Calculated properties

CaMgC$_{3}$ (Pmn2$_{1}$) / DD-PBE0 / calculated band gap: 2.18 eV
ZnAlSbSe (R3m) / r2SCAN+SOC / average electron effective mass: 0.13 m_e
Mg$_{3}$Sc$_{3}$Pt$_{2}$ (P$\bar{6}$2m) / MS-PBEl / E$_{f}$: -0.70 eV atom⁻¹
MgSc2SnO6 (R3) / r2SCAN / highest longitudinal-optic (LO) polar mode frequency: 718 cm^-1
LaPd$_{3}$Si$_{2}$ (C2/m) / r2SCAN / per-atom electron population of the occupied Si(3p) states: 2.8 / occupied Si 3p band centre relative to E$_{F}$: -3.40 eV
Ba$_{6}$TeSe$_{2}$S$_{3}$ (C2/m) / r2SCAN+rVV10 / principal EFG component V$_{zz}$ at the Te site: 1.58 ×10²¹ V/m² / asymmetry parameter η of the Te EFG tensor: 0.88 / principal EFG component V$_{zz}$ at the Se site: 1.36 ×10²¹ V/m² / asymmetry parameter η of the Se EFG tensor: 0.36
Sr$_{3}$RhCu (P2$_{1}$/m) / r2SCAN / stiffness coefficient c$_{46}$: -3.1 GPa
BaCrSeO$_{6}$(10$\bar{1}$) surface (C2), O-terminated, with BaCrSeO$_{3}$ beneath / r2SCAN / E$_{surf}$: 0.43 J m⁻²